Ta3NiB3 (Cmcm) was studied in DFT-r2SCAN, where its ε_2^inter(0.5 eV) equals 63, its ε_2^inter(0.75 eV) equals 40, its ε_2^inter(1 eV) equals 28, its ε_2^inter(1.25 eV) equals 25, its ε_2^inter(1.5 eV) equals 22 and its ε_2^inter(2 eV) equals 19. Within DFT-r2SCAN, NiRh3As2 (Ibam) is found to have an ε_2^inter(3 eV) of 17 and an ε_2^inter(5 eV) of 8.8. Within DFT-r2SCAN, Ni9GeAs2 (P4/mmm) is found to have an ε_2^inter(0.5 eV) of 38, an ε_2^inter(0.75 eV) of 21, an ε_2^inter(1 eV) of 29, an ε_2^inter(1.25 eV) of 63, an ε_2^inter(1.5 eV) of 61 and an ε_2^inter(2 eV) of 24. SrNb7O9 (P4/mmm) was studied in DFT-r2SCAN, where its ε_2^inter(3 eV) equals 10 and its ε_2^inter(5 eV) equals 6.1. CaMg9Ni3 (C2/m) was studied in DFT-r2SCAN, where its ε_2^inter(0.5 eV) equals 97, its ε_2^inter(0.75 eV) equals 55, its ε_2^inter(1 eV) equals 36, its ε_2^inter(1.25 eV) equals 23, its ε_2^inter(1.5 eV) equals 21 and its ε_2^inter(2 eV) equals 21. Li4RhH6 (R-3c) was studied in DFT-r2SCAN, where its ε_2^inter(0.5 eV) equals 15, its ε_2^inter(0.75 eV) equals 13, its ε_2^inter(1 eV) equals 6.3, its ε_2^inter(1.25 eV) equals 9.9, its ε_2^inter(1.5 eV) equals 7.0 and its ε_2^inter(2 eV) equals 0.46. Ag2InGa2 (P63/mmc) was studied in DFT-r2SCAN, where its ε_2^inter(3 eV) equals 6.4 and its ε_2^inter(5 eV) equals 2.7. YMg2Zn (F-43m) was studied in DFT-r2SCAN, where its ε_2^inter(0.5 eV) equals 3.9, its ε_2^inter(0.75 eV) equals 9.9, its ε_2^inter(1 eV) equals 19, its ε_2^inter(1.25 eV) equals 30, its ε_2^inter(1.5 eV) equals 22 and its ε_2^inter(2 eV) equals 19.